Calculated properties

Crystal; Space group; Functional; Result
potassium thallium magnesium bromide K3Tl3MgBr8; R-3m; r2SCAN+rVV10; "V_zz at the Mg nucleus -0.014 ×10²¹ V/m²; EFG asymmetry parameter η at the Mg site 0.00; magnitude of the Mg quadrupole coupling constant 0.065 MHz; highest NQR transition frequency for Mg 0.020 MHz"
YIn3Te6; P21/m; r2SCAN+rVV10; "V_zz at the Y nucleus 2.30 ×10²¹ V/m²; EFG asymmetry parameter η at the Y site 0.57"
barium rhodium germanide BaRh3Ge2; Imma; r²SCAN; "V_zz at the Ba nucleus 17.6 ×10²¹ V/m²; EFG asymmetry parameter η at the Ba site 0.05; magnitude of the Ba quadrupole coupling constant 100 MHz; highest NQR transition frequency for Ba 50.1 MHz; V_zz at the Ge nucleus -7.83 ×10²¹ V/m²; EFG asymmetry parameter η at the Ge site 0.65"
NaCSO3Cl3·H2O; P21/c; r2SCAN+rVV10; "V_zz at the Na nucleus -0.98 ×10²¹ V/m²; EFG asymmetry parameter η at the Na site 0.84; magnitude of the Na quadrupole coupling constant 2.47 MHz; highest NQR transition frequency for Na 1.37 MHz; V_zz at the C nucleus -2.44 ×10²¹ V/m²; EFG asymmetry parameter η at the C site 0.11"